Simulation summary

1. monoclinic Ca2ScPaN4 (space group #10): r2SCAN meta-GGA m_h* (9° from a) 0.62 mₑ, hole effective mass along the b axis 1.3 mₑ, hole eff. mass (9° from ab-plane normal) 3.0 mₑ